First-principles data

Calculations on CaB2C2 (space group I4/mcm) with DFT (r2SCAN) yield a conventional cell volume of 211.2 Å³ and a number of formula units Z of 4.
Calculations on LaGa2I5 (space group P21/m) with r2SCAN+rVV10 yield a cell volume V of 600.3 Å³ and a number of atoms in the cell of 16.
Calculations on AuCuZnAl (space group F-43m) with DFT (PBEsol) yield a unit cell volume (Z = 4) of 226.5 Å³ and a volume per atom of 14.16 Å³.
Calculations on ScPtAuCu (space group Pmmm) with DFT (PBEsol) yield a cell volume V (4 atoms) of 61.94 Å³ and a volume per atom of 15.48 Å³.
With DFT (r2SCAN), we obtain for Y7Ni3 (space group P63mc) a unit-cell volume of 507.0 Å³ and a number of atoms in the cell of 20.
Calculations on Ca2CuPtN (space group P4/mmm) with DFT (r2SCAN) yield a cell volume V of 88.15 Å³ and a number of atoms in the cell of 5.
With PET-MAD-S 1.6+D3(BJ) (machine-learned potential), we obtain for BaSrH3NSe6 (space group P-62c) a cell volume V (Z = 2) of 541.9 Å³.
With DFT (r2SCAN), we obtain for Ba6PdPt (space group P312) a cell volume (8 atoms) of 418.5 Å³.
Calculations on GaN (space group R3m) with GFN1-xTB (tight binding) yield a unit cell volume (hexagonal axes, Z = 15) of 387.9 Å³ and a volume per atom of 12.93 Å³.
With DFT (PBEsol), we obtain for MgYAuAg (space group F-43m) a unit cell volume (16 atoms) of 322.1 Å³.
With PET-MAD-S 1.6 (machine-learned potential), we obtain for V5Mg (space group Cmmm) a conventional cell volume (12 atoms) of 172.9 Å³ and a volume per atom of 14.41 Å³.
Calculations on PtNiGeSi (space group Pm) with PET-OMat-S (machine-learned potential) yield a conventional cell volume (Z = 2) of 116.4 Å³.
With DFT (r2SCAN), we obtain for perovskite YVO3 (space group Pnma) a cell volume of 224.4 Å³ and a number of atoms in the cell of 20.
With rev-vdW-DF2, we obtain for ZrTiBr (space group P-3m1) a volume of the conventional unit cell of 130.4 Å³ and a number of atoms in the cell of 6.
With MACE-MPA-0+D3(BJ) (machine-learned potential), we obtain for Hf3N2O3 (space group Cmcm) a unit cell volume of 446.5 Å³, a number of formula units Z of 4 and a volume per atom of 13.95 Å³.
With DFT (r2SCAN), we obtain for MgSb2Te4 (space group R-3m) a unit cell volume (hexagonal axes, Z = 3) of 677.2 Å³.
Calculations on cinnabar CdTe with DFT (PBEsol) yield a unit cell volume (6 atoms) of 181.8 Å³ and a volume per atom of 30.30 Å³.
With DFT (r2SCAN), we obtain for Cu2HfAl (space group P63/mmc) a volume of the conventional unit cell of 119.6 Å³, a number of atoms in the cell of 8 and a volume per atom of 14.95 Å³.
Calculations on Ag3ScGeO5 (space group Cc) with DFT (r2SCAN) yield a cell volume V of 1045 Å³ and a number of formula units Z of 8.
Calculations on ordered InP0.5As0.5 (space group P3m1) with MACE-MPA-0 (machine-learned potential) yield a unit cell volume of 112.3 Å³ and a number of atoms in the cell of 4.
Calculations on InGa2Al3As6 (space group P3m1) with PET-OMAD-S (machine-learned potential) yield a conventional cell volume (12 atoms) of 284.2 Å³.
With PET-OMAD-S+D3(BJ) (machine-learned potential), we obtain for double perovskite Ba2CdWO6 a volume of the unit cell (Z = 4) of 566.9 Å³ and a volume per atom of 14.17 Å³.
Calculations on TiFe (space group Pm-3m) with EAM (force field) yield a unit-cell volume (Z = 1) of 28.14 Å³.
With DFT (r2SCAN), we obtain for Pt3AuSb8 (space group R-3) a cell volume V (hexagonal axes, Z = 3) of 847.6 Å³.